## SrPtSnSi2 (I4mm)
r2SCAN results
Vzz at the Si nucleus: 4.43 ×10²¹ V/m²